Calculated properties

compound & symmetry & functional & result \\
\hline
K6GaP5 & Pmmn & r²SCAN+rVV10 & electron mass (along c) 0.28 m_e; electron mass (along b) 0.58 m_e; electron mass (along a) 0.63 m_e \\
RbMgFe2Br8 & P1 & r²SCAN+U+rVV10 & electron mass (at 20° from the normal to the ac plane) 7.9 m_e; electron mass (at 20° from a) 8.9 m_e \\
Li₂CrV(P₂O₇)₂ & P1 & r²SCAN+U & electron mass (at 13° from a) 22 m_e \\
Tb₂TeS₂ & Immm & r²SCAN+rVV10 & electron mass (along a) 0.21 m_e; electron mass (along c) 0.69 m_e; electron mass (along b) 1.3 m_e \\
ZrBr₂Cl₆ & C2/c & r²SCAN+rVV10 & electron mass (at 3° from c) 2.8 m_e; electron mass (along b) 13 m_e; electron mass (at 3° from the normal to the bc plane) 14 m_e \\
CsCrP₂Se₂S₅ & C2 & r²SCAN+rVV10 & electron mass (along b) 1.8 m_e; electron mass (at 5° from [101]) 20 m_e \\
C12H10O2 & P-1 & r²SCAN+rVV10 & electron mass (at 17° from [111]) 1.9 m_e; electron mass (at 15° from a) 2.8 m_e; electron mass (at 26° from [110]) 10 m_e \\
TlReO₄ & P2₁/c & r²SCAN & electron mass (along c) 1.6 m_e; electron mass (along a) 3.8 m_e; electron mass (along b) 18 m_e \\
MnZr(BO₃)₂ & R3̄ & r²SCAN+U & electron mass (in the ab plane) 2.9 m_e; electron mass (along c) 16 m_e \\
NbHPo₂ & R3m & r²SCAN+rVV10 & electron mass (in the ab plane) 0.53 m_e; electron mass (along c) 0.45 m_e \\
HgCdTe₂ & Cm & r²SCAN+rVV10 & electron mass (at 28° from the normal to the ab plane) 0.041 m_e; electron mass (along b) 0.041 m_e; electron mass (at 28° from a) 0.043 m_e \\
HgCdZnF₆ & P3̄1c & r²SCAN & electron mass (in the ab plane) 0.44 m_e; electron mass (along c) 0.51 m_e \\
ZnGa₂VO₆ & C2/c & r²SCAN+U & electron mass (at 11° from [101]) 3.0 m_e; electron mass (at 22° from [10−1]) 3.3 m_e; electron mass (along b) 33 m_e \\
double perovskite Sr₂ScSbO₆ & P2₁/c & r²SCAN & electron mass (at 2° from the normal to the ab plane) 0.62 m_e; electron mass (along b) 0.68 m_e; electron mass (at 2° from a) 0.69 m_e \\
KNb₃O₆(TeO₃)₂ & Pbcm & r²SCAN & electron mass (along c) 0.55 m_e; electron mass (along b) 7.2 m_e; electron mass (along a) 12 m_e \\
SrZn₂As₂ & I4/mmm & r²SCAN & electron mass (in the ab plane) 0.18 m_e; electron mass (along c) 1.1 m_e \\